Simulation summary

* Y$_7$Bi$_3$Te$_6$ (No. 162): r²SCAN+rVV10 volume of the unit cell (16 atoms) 534.2 Å³
* cubic GeTe (Fm-3m): PBEsol+SOC volume of the unit cell 206.0 Å³, number of atoms in the cell 8, volume per atom 25.76 Å³
* RhTi$_3$Se$_6$ (No. 148): r2SCAN volume of the unit cell (hexagonal axes, Z = 3) 595.5 Å³
* Ag2Al2SeS3 (C2): MACE-MPA-0 (machine-learned potential) volume of the unit cell (16 atoms) 362.7 Å³
* HgMg3Te4 (Amm2): r2SCAN volume of the unit cell 547.1 Å³, number of formula units Z 2
* Na6Cr2O8BrCl (P4mm): PBE volume of the unit cell (18 atoms) 304.4 Å³
* Ga$_2$CrPuO$_8$ (No. 65): r²SCAN+U volume of the unit cell 259.2 Å³, number of formula units Z 2, volume per atom 10.80 Å³
* Cs$_2$Na$_2$OAt$_2$ (No. 139): SG4 volume of the unit cell 514.2 Å³, number of atoms in the cell 14
* Pt2InF8 (C2/m): rVV10 (remark: doubtful: two programs disagree under rVV10) volume of the unit cell 321.3 Å³, number of atoms in the cell 22
* Ca$_{16}$Mg$_7$CrBi$_{16}$ (No. 1): r²SCAN+rVV10 volume of the unit cell (Z = 1) 1228 Å³, volume per atom 30.69 Å³
* double perovskite barium nickel tungstate: vdW-DF2 volume of the unit cell (40 atoms) 570.8 Å³
* AlB2-type lutetium diboride: PBE volume of the unit cell (3 atoms) 33.46 Å³, volume per atom 11.15 Å³